Calculations on NbAg3Se4 in No. 215 with r2SCAN+rVV10 and r2SCAN (remark: signs depend on the cell's orientation) yield a piezoelectric coefficient d14 of -10.7 pC/N.